crystal & symmetry & system & theory & surface energy [J/m2] \\
\hline
LaTe$_{3}$ (lanthanum tritelluride) & P2$_{1}$/m, No. 11 & (001) facet & r2SCAN+D4 & 0.20 \\